First-principles data

| formula | symmetry | theory | remark | result |
|---|---|---|---|---|
| Pr3NiSn2 | Pnma | r²SCAN | 4f moments left out; the magnetic order is undecided | total spin moment 0.97 μB/formula unit |
| trigonal Li$_{2}$Co$_{2}$Ta$_{2}$O$_{9}$ | No. 165 | r²SCAN | - | total spin moment 0.00 μB/formula unit |
| α-PbO$_{2}$ | No. 60 | HSE06 | - | net magnetic moment 0.00 μB/formula unit |
| monoclinic EuNbO$_{4}$ | No. 13 | r²SCAN | the magnetic order is undecided | net magnetic moment 0.00 μB/formula unit |